Within r²SCAN, Sr2UHfP4 in P2/m is found to have a distance to the convex hull of 5 meV per atom, a crystal binding energy relative to isolated atoms of 4.99 eV atom⁻¹, a N(E_F) of 0.25 per eV per atom, an unenhanced Sommerfeld coefficient γ of 4.72 mJ/(mol K²), a mass density of 6.12 g cm⁻³ and a SOC-corrected formation energy of -1.375 eV atom⁻¹. Within r²SCAN, Sc6RhZn3 in P21/m is found to have a distance to the convex hull of 44 meV per atom, a crystal binding energy relative to isolated atoms of 3.83 eV atom⁻¹, a N(E_F) of 0.62 per eV per atom, an unenhanced Sommerfeld coefficient γ of 14.6 mJ/(mol K²) and a mass density of 4.91 g cm⁻³.